KTa2RuTe3 (space group P21/m), start: r²SCAN / G0W0 from r²SCAN / G0W0 quasiparticle weight at the Fermi level (r2SCAN starting point) 0.65 / Fermi-level band narrowing in r2SCAN-based single-shot GW -13 % / G0W0 occupied bandwidth (r2SCAN starting point) 6.79 eV